crystal; symmetry; expt.; theory; remark; result
Pb(001) deposited on SiC(10−10) (4H structure); -; Pb on SiC: work of adhesion = 0.025 J/m² (ceramic, 603 K, liquid metal, reaction-bonded SiC, sessile drop contact angle); r2SCAN+rVV10; this method failed its lab check; "interfacial work of separation 1.67 J/m²; work of adhesion (capped at twice the metal surface energy) 0.93 J/m²; Young's contact angle 0 degrees"
ScTaSbO6; P4_2nm, tetragonal; -; r²SCAN; -; "Sc 3d PDOS at EF (states/eV/Sc atom) 0.086; Ta 5d PDOS at EF (states/eV/Ta atom) 0.29; Sb 5s PDOS at EF (states/eV/Sb atom) 0.46; Sb 5p PDOS at EF (states/eV/Sb atom) 0.018; O 2p PDOS at EF (states/eV/O atom) 0.072"